First-principles data

r2SCAN + SOC run on tungsten trioxide (WO3) (space group P21/c), hole transport finished: S (600 K, doping 1e+18 cm⁻³) = 807 uV/K, S (600 K, doping 1e+19 cm⁻³) = 609 uV/K, S (600 K, doping 1e+20 cm⁻³) = 411 uV/K, S (600 K, doping 1e+21 cm⁻³) = 220 uV/K
r2SCAN+rVV10 run on CsRb2TlCl6 (space group R-3) finished: electron effective mass = 1.40 m₀
DFT (r2SCAN) run on CrPd6Al (space group Cmmm) (remark: metallic, and in good metals electrons carry most of the heat) finished: K/G = 3.06, compressional wave velocity = 4.92 km/s, sound velocity v_T (shear mode) = 2.35 km/s, average elastic wave velocity v_m = 2.64 km/s, Θ_D = 321 K, theoretical minimum κ_L = 0.89 W/(m K)
PET-OMat-S (machine-learned potential) run on Sc6SbSe5 (space group C2/m), (010) facet, 17.4 Å film finished: surface energy per unit area = 0.76 J/m^2